Computed values

Calculations on Cs6AgBr5 (space group #12) with r²SCAN+rVV10 shifted to the HSE06 gap yield a refractive index at long wavelengths of 1.74, an electronic permittivity of 3.04, a refractive index at 589 nm of 1.84, a birefringence at long wavelengths of 0.001, a birefringence at 589 nm of 0.002 and a Abbe number of 7.8.
With r2SCAN, we obtain for Sc2HfNi3 (space group #65) a mean Bader charge (Sc) of 1.50 e, a mean Bader charge (Hf) of 1.41 e and a mean Bader charge (Ni) of -1.47 e.
With SOGGA11, we obtain for Cs3H2F (space group #65) a volume of 43.7 Å³ per atom.
Calculations on C9H15NO7S (space group P1) with r²SCAN+rVV10 yield an elastic constant (C44) of 12.6 GPa, an elastic constant (C55) of 6.4 GPa, an elastic constant (C66) of 5.8 GPa, an elastic constant (C14) of -2.4 GPa, an elastic constant (C15) of -2.2 GPa and an elastic constant (C16) of -1.7 GPa.
With r2SCAN, we obtain for SrAu4GaAl8 (space group #99) a states at Fermi level with spin-orbit coupling of 0.28 per eV per atom.
Calculations on SrCo3Si2 (space group #191) with r2SCAN yield a colour CIELAB (L*) of 76, a colour CIELAB (a*) of -3, a colour CIELAB (b*) of 14 and a colour CIELAB (C*) of 14.
With r²SCAN+rVV10, we obtain for Rb2Np2Se5 (space group Cmce) a net moment of 0.67 μB per atom.
With r2SCAN, we obtain for Ni8Cu3ZnGa2Ge5 (space group #6) a bulk modulus of 154 GPa.
Calculations on glassy (La2O3)0.242(HfO2)0.41(ZrO2)0.348 with r²SCAN+rVV10 (remark: a learned potential made the glass) yield a Cahill-Pohl minimum thermal conductivity at 300 K of 0.86 W/(m K), a Cahill-Pohl minimum thermal conductivity at high temperature of 0.95 W/(m K), a longitudinal speed of sound of 4.90 km/s and a transverse speed of sound of 2.51 km/s.
With r²SCAN+rVV10, we obtain for Mg6AuAg (space group I4/mmm) (remark: doubtful: it includes the strain energy of another functional's geometry) an energy of formation of -0.21 eV per atom.
Calculations on SrPtSnSi2 (space group #107) with r2SCAN yield a colour CIELAB (L*) of 75, a colour CIELAB (a*) of 2, a colour CIELAB (b*) of -1 and a colour CIELAB (C*) of 3.
Calculations on Sc2AuGa2 (space group #127) with r2SCAN yield a plasma frequency of 3.21 eV, a rms Fermi velocity of 3.83 ×10⁵ m/s, a resistivity times mean free path of 19.2 ×10⁻¹⁶ Ω m², a lowest plasma frequency of 2.93 eV, a highest plasma frequency of 3.70 eV and a resistivity times mean free path along best axis of 14.0 ×10⁻¹⁶ Ω m².
Calculations on IrAlSi6 (space group #166) with r2SCAN yield a density of 4.33 g/cm³, a cohesive energy of 5.06 eV/atom and a states at Fermi level of 0.14 per eV per atom.
With PBEsol, we obtain for Hf2WRu (space group P4/mmm) an elastic Debye temperature of 307.2 K.
Calculations on the (111) surface of TeSe5 (space group C2) with r²SCAN+rVV10 yield a surface energy of 0.26 J/m².
Calculations on Sr2Ir3AuGe4 (space group #115) with r2SCAN yield a mean Bader charge (Sr) of 1.41 e, a mean Bader charge (Ir) of -1.09 e, a mean Bader charge (Au) of -0.64 e and a mean Bader charge (Ge) of 0.27 e.
Calculations on TiB2 (space group P-3m1) with r2SCAN yield an energy of formation of -0.67 eV per atom. In the lab, TiB2 (P6/mmm) shows a formation enthalpy of -304.2 kJ/mol (298 K, nitrogen equilibrium measurements).
Calculations on CsAgHgCl4 (space group #11) with r²SCAN+rVV10 yield an energy of formation of -1.21 eV per atom.
With r²SCAN+U, we obtain for Ca3Ti2Si4O14 (space group #15) a mean Bader charge (Ca) of 1.65 e, a mean Bader charge (Ti) of 2.05 e, a mean Bader charge (Si) of 3.31 e and a mean Bader charge (O) of -1.59 e.
With r2SCAN, we obtain for Fe3Ni8 (space group #12) a net moment of 1.31 μB per atom.
With r2SCAN, we obtain for AgTi4S8 (space group #216) a colour CIELAB (L*) of 64, a colour CIELAB (a*) of 0.00, a colour CIELAB (b*) of 4 and a colour CIELAB (C*) of 4.
With r2SCAN, we obtain for Y2CuSn (space group Amm2) a bulk modulus of 70 GPa.
With r²SCAN + SOC, we obtain for C16H14O2 (space group #18) a valence spin splitting of 0.00 meV and a conduction spin splitting of 0.00 meV.
Calculations on MnPd3Al2 (space group #123) with r2SCAN (remark: metallic, and in good metals electrons carry most of the heat) yield a bulk over shear modulus of 2.91, a longitudinal sound speed of 5.23 km/s, a transverse sound speed of 2.54 km/s, a mean sound speed of 2.85 km/s, a Debye temperature of 348 K and a minimum lattice thermal conductivity of 0.96 W/(m K).
Calculations on AgMo6S8 (space group #148) with r2SCAN (remark: metallic, and in good metals electrons carry most of the heat) yield a bulk over shear modulus of 2.65, a longitudinal sound speed of 4.64 km/s, a transverse sound speed of 2.32 km/s, a mean sound speed of 2.61 km/s, a Debye temperature of 295 K and a minimum lattice thermal conductivity of 0.74 W/(m K).
Calculations on Na3PtRh3O8 (space group #166) with r2SCAN yield an electrons per atom (filled shells, Pt 5d) of 7.7, a band centre from the valence band top (filled shells, Pt 5d) of -4.33 eV, an electrons per atom (filled shells, Rh 4d) of 7.3, a band centre from the valence band top (filled shells, Rh 4d) of -2.25 eV, an electrons per atom (filled shells, O 2p) of 4.9 and a band centre from the valence band top (filled shells, O 2p) of -4.42 eV.
With r2SCAN, we obtain for Pd4CuBi (space group #12) an electrons per atom (filled shells, Bi 6p) of 3.1 and a band centre from the Fermi level (filled shells, Bi 6p) of -4.56 eV.
Calculations on NbPtSe2Te2 (space group P-3m1) with r²SCAN+rVV10 yield a volume of 24.4 Å³ per atom.
With r2SCAN, we obtain for SrRu2Ge2 (space group #70) a mean Bader basin volume (Sr) of 19.3 Å³, a mean Bader basin volume (Ru) of 21.9 Å³ and a mean Bader basin volume (Ge) of 19.7 Å³.
With HSE06, we obtain for the (010) CdZn4Te4Se surface (space group #44) (Te termination above Zn and CdSe, from the bulk band edges) a surface electron affinity of 3.68 eV.
With r²SCAN+rVV10, we obtain for CuAuO(SeO3) (space group P-1) a largest atomic moment of 0.60 μB, a magnetisation of 0.00 T and a lead of parallel spins over the best other order of -36 meV per magnetic atom.
With r2SCAN, we obtain for the (110) VW2Si6 surface (space group #139) a work function of 4.18 eV.